Computed values

| compound | space group | method | result |
|---|---|---|---|
| Cu2GeTe2Se | Cmc21 | HSE06+D3 | conventional cell volume (Z = 4) 575.3 Å³ |
| SiGe | #115 | optPBE-vdW | conventional cell volume 177.1 Å³; number of formula units Z 4; volume per atom 22.14 Å³ |